Simulation summary

When MnFeB2 (P21/m, monoclinic) is calculated with DFT-r2SCAN, the unit cell volume is 66.00 Å³ and the number of atoms in the cell is 8.